DFT results

## La2Ni4Ge3Sb (space group P4mm)
r2SCAN results
volume: 18.1 Å³/atom

## Li2Ga2Se3S (space group Fmm2)
PET-MAD-S 1.6 (machine-learned potential) results
volume: 20.8 Å³/atom

## BeIn2S4 (space group I-42m)
r2SCAN results
volume: 22.8 Å³/atom

## rhombohedral ScGa₂S₄ (space group #166)
r2SCAN+rVV10 results
volume: 21.0 Å³/atom

## tetragonal Nb₂Co₂In (space group #127), -1.5% [100] uniaxial strain
GAM results
volume: 15.4 Å³/atom

## tetragonal CaAl₂Te₄ (space group #111)
SCAN0 results
volume: 36.5 Å³/atom

## orthorhombic Cd₅HgSTe₅ (space group #25)
HSE06 results
volume: 33.5 Å³/atom

## tetragonal ordered Ge₀.₅Si₀.₅S₂ (space group #82)
r2SCAN results
volume: 23.3 Å³/atom